DFT results

r²SCAN predicts that La₉Sc₇O₂₄ [P1̄, no. 2] has a magnetic moment per formula unit of 0.00 μB.